DFT results

Crystal  Space group  Theory  Result
SrCaTi2O6  I-42m  PET-OMat-S (machine-learned potential)  unit-cell volume 237.3 Å³; number of atoms in the cell 20
orthorhombic Ga4PAsSb2  Pmm2  AM05  unit cell volume 203.1 Å³; number of formula units Z 1; volume per atom 25.38 Å³
Rb2Hf3O7  P2/m  r2SCAN+rVV10  cell volume 199.9 Å³; number of atoms in the cell 12
tetragonal TiMgK2Te4  I-42m  B3PW91  volume of the unit cell (16 atoms) 555.7 Å³